Computed values

With r2SCAN+rVV10 shifted to the HSE06 gap, we obtain for C6F4I2 (P2_1/c, #14) a refractive index at 589 nm in a direction 43° from the a axis of 1.71, a refractive index at 589 nm for light polarized along b of 1.91 and a n(589 nm) at 38° from c of 2.12.
With DFT (PBEsol), we obtain for Rh3Si4 (Pnma, #62) an a-axis plasma energy of 1.9 eV, a ħω_p,b of 4.3 eV and an ωp (E ∥ c) of 2.9 eV.
Calculations on As2O6PuRb2 (C2/m, #12) with r2SCAN shifted to the HSE06 gap yield a n(589 nm) at 4° from c of 1.73, a refractive index at 589 nm for light polarized along b of 1.92 and a RI at 589 nm (almost normal to the bc plane) of 1.94.
Calculations on C5H7N3O3 (P2_1/c, #14) (under an applied pressure of 6 GPa) with r2SCAN+D3(BJ) (remark: doubtful: two programs disagree under rVV10) yield a cell parameter along the b axis of 14.96 Å.